Calculations on Ca3MgC4N8 [R-3m] with PBEsol yield a unit cell volume (hexagonal axes, 48 atoms) of 641.0 Å³. Calculations on TaNbPd4 [Cmmm] with HSE06 yield a cell volume V of 188.8 Å³ and a number of formula units Z of 2. Calculations on Cl<sub>6</sub>PuRb<sub>2</sub> [P-3m1, trigonal] with PBEsol yield a cell volume V of 266.6 Å³ and a number of formula units Z of 1. Calculations on AgHf<sub>2</sub>Se<sub>4</sub> [P2/m, monoclinic] with r2SCAN+rVV10 yield a volume of the conventional unit cell of 166.5 Å³, a number of atoms in the cell of 7 and a volume per atom of 23.79 Å³. With PET-OMAD-S (machine-learned potential), we obtain for ordered In<sub>0.4</sub>Sc<sub>0.6</sub>N [C2/m, monoclinic] a unit cell volume of 234.3 Å³ and a number of atoms in the cell of 20. Calculations on AlIr<sub>2</sub>YZr [I-4m2, tetragonal] with r2SCAN+SOC yield a unit cell volume (10 atoms) of 198.7 Å³ and a volume per atom of 19.87 Å³. Calculations on RuCo2Ni2Al5 [Cm] with r2SCAN yield a unit cell volume (Z = 2) of 240.3 Å³. With PBEsol, we obtain for KAuI2 [C2/m] a unit cell volume (Z = 2) of 323.3 Å³. Calculations on Hf2SnC MAX phase [P63/mmc] with B3LYP yield a unit cell volume of 143.2 Å³ and a number of atoms in the cell of 8. Calculations on GaAl2N3 [Cm] with PET-MAD-S 1.6 (machine-learned potential) yield a unit cell volume (Z = 4) of 257.7 Å³. With HISS+SOC, we obtain for MoRu<sub>2</sub> [Cmcm, orthorhombic] a cell volume of 165.3 Å³ and a number of atoms in the cell of 12. Calculations on CSnTaZr [P6<sub>3</sub>mc, hexagonal] with r2SCAN yield a unit-cell volume of 133.6 Å³, a number of formula units Z of 2 and a volume per atom of 16.70 Å³.